Simulation summary

rock-salt lead selenide; r2SCAN+D3; TO phonon frequency at Γ: 41.7 cm-1 [observed: zone-centre TO phonon = 44 cm⁻¹ (NaCl type, 77 K)]
Ni21Si2B6 (space group Fm-3m); r2SCAN; plasma frequency: 3.10 eV; RMS Fermi velocity: 2.63 ×10⁵ m/s; ρ0 × λ: 14.9 ×10⁻¹⁶ Ω m²; spin polarization of the current: 10 %
AgCu2F6 (space group C2/m); r2SCAN; C44: 21.1 GPa; C55: 22.4 GPa; C66: 18.8 GPa; C15: 5.5 GPa; C25: 10.9 GPa; C35: 6.6 GPa
Zn2SnSe4 (space group I-4), H_i; DD-RSH-CAM; (+1/-1) CTL above the VBM: 1.93 eV; (+1/-1) CTL below the CBM: 0.21 eV
Rb2AgSb (space group Cmcm); r2SCAN+rVV10; Rb phonon band center: 66 cm-1; Ag phonon band center: 79 cm-1; Sb phonon band center: 97 cm-1
SrAl2Se4 (space group Cccm), N_Se, Wyckoff position 8l (0.24, 0.92, 0); r2SCAN+rVV10 with HSE06 band edges; FWHM at 300 K of the luminescence from electron capture by a centre of charge 0: 0.60 eV
YAu2(SO4)4 (space group C2/m), at 300 K; r2SCAN; frequency at 50% cumulative lattice thermal conductivity: 47 cm-1; frequency at 90% cumulative lattice thermal conductivity: 213 cm-1
Cs2C2 (cesium acetylide) (space group P-62m); diffusion Monte Carlo on cohesion (with LDA's fixed nodes, against r2SCAN); cohesive energy correction ΔE_coh from diffusion quantum Monte Carlo: 0.09 eV atom⁻¹
YMgAlSe4 (space group Imma); r2SCAN+rVV10; linear pressure coefficient of Eg: 2.9 meV/GPa; calculated dE_g/d ln V: -0.19 eV; calculated direct band gap deformation potential ∂Eg,dir/∂ln V: -0.19 eV; bulk modulus: 66.8 GPa
SnF4 (tin(IV) fluoride) (space group I4/mmm), Sb_Sn; r2SCAN+rVV10 with HSE06 band edges; (+1/0) CTL above the VBM: 4.53 eV; (+1/0) CTL below the CBM: 1.14 eV; (0/-1) CTL above the VBM: 4.84 eV; (0/-1) CTL below the CBM: 0.83 eV
Mg6ZrO8 (space group Fm-3m); r2SCAN; conduction-band effective mass: 0.39 m0
Ba2MgTe3 (space group Pnma); r2SCAN+rVV10; compression modulus: 33 GPa
WMo2S6 (space group Cm), two-dimensional crystal, layer count 1; HSE12+SOC; conduction-band effective mass: 0.33 m0
K(NH3)2S (space group C2/c); r2SCAN+rVV10; spectral position of the reflectivity minimum: 500 nm; reflectivity at the bottom of the spectral dip: 5 %
Na4Ni5(PO4)2(P2O7)2 (space group P21/c); r2SCAN+U; calculated band-gap energy: 3.93 eV
Cu2Al (space group Cmmm); r2SCAN; softest optical mode frequency at q = 0 (negative if unstable): 110.8 cm-1
Th2Pd2In (space group P4/mbm); r2SCAN; C11: 144 GPa; C12: 79.0 GPa; C13: 94.0 GPa; C33: 146 GPa; C44: 38.8 GPa; C66: 40.6 GPa
Mg8Pd2Au (space group C2/m); r2SCAN; bare conduction-electron plasma energy Ep: 6.26 eV; lowest bare plasma energy over all polarisations: 5.52 eV; position of the lowest plasmon resonance: 10.65 eV; −ε1/ε2 at 633 nm: 1.3; solar-weighted absorptance of an optically thick sample: 20 %; visible transmittance T_vis at a film thickness of 10 nm: 29 %
Sr4GdBiO8 (space group P2/m), 155Gd Mössbauer spectrum; r2SCAN; δ(Gd) relative to the SmPd3 source: 0.46 mm/s; eQV_zz(Gd): 5.11 mm/s; principal EFG component Vzz at the Gd site: 11.6 ×10²¹ V/m²; asymmetry parameter of the electric field gradient at Gd: 0.16
Ge, Ti migration by the interstitial mechanism, diamond-cubic, charge +1, unpaired electrons: 3; RPA+ on HSE06's orbitals (remark: The program warned of gap_may_close); energy barrier for migration in three dimensions: 1.25 eV
RuNb3(PO4)6 (space group R3); r2SCAN; E above hull: 0.0 meV atom⁻¹; cohesive energy (E_coh): 5.81 eV atom⁻¹; ρ: 3.31 g/cc
α-MoSi2 (space group I4/mmm); r2SCAN; Mo root mean square displacement (1D RMSD) at 0 K: 0.028 Å; Si root mean square displacement (1D RMSD) at 0 K: 0.045 Å
Ti2IBr2Cl (space group Pmn2_1); HSE06; largest sphere-integrated Ti moment magnitude: 1.56 Bohr magnetons
LiAuP2 (space group Cc); r2SCAN shifted to the HSE06 gap; calculated onset–gap separation (E_onset − E_gap): 0.44 eV; threshold energy for direct absorption of 10 per micrometer: 1.72 eV; direct-transition absorption coefficient α(589 nm): 19 per μm; ideal solar cell efficiency for a 0.5 μm thick absorber with direct absorption only: 15.2 %
Er3Cu4Si4 (space group Immm); r2SCAN; principal EFG component Vzz at the Cu site: -2.06 ×10²¹ V/m²; asymmetry parameter of the electric field gradient at Cu: 0.63; magnitude of CQ(Cu): 10.9 MHz; highest Cu NQR frequency: 5.82 MHz
Ti3SnCN (space group P-3m1); r2SCAN; magnitude of CQ(N): 0.058 MHz; highest N NQR frequency: 0.043 MHz
LaMgRhSn2 (space group P4/nmm); r2SCAN; La 5d partial density of states at the Fermi level per eV per La atom: 0.56; La 4f partial density of states at the Fermi level per eV per La atom: 0.087; Rh 4d partial density of states at the Fermi level per eV per Rh atom: 0.47; Sn 5s partial density of states at the Fermi level per eV per Sn atom: 0.032; Sn 5p partial density of states at the Fermi level per eV per Sn atom: 0.36
Zn(0001) on Sc2Si2O7(110) (thortveitite structure); r2SCAN+rVV10; separation between the metal and substrate slabs: 2.43 Å
NbFeB4 (space group Pbam); r2SCAN; volume per atom: 8.3 Å³/atom
Rb2Tl4O7 (space group P-31m); r2SCAN; effective mass of electrons in the (001) plane: 0.20 m0; me* along c: 0.21 m0
BaAlNbO5 (space group C2/c), Nb_Al; HSE06 (remark: further charges may be stable); (+2/+1) CTL above the VBM: 3.84 eV; (+2/+1) CTL below the CBM: 0.64 eV
Ba2EuIrO6 (space group C2/m); r2SCAN; magnitude of ms(Eu) with SOC: 6.00 Bohr magnetons; magnitude of ms(Ir) with SOC: 0.83 Bohr magnetons; magnitude of ms(O) with SOC: 0.13 Bohr magnetons; total spin moment M_spin with spin–orbit coupling (SOC): 4.15 μB per formula unit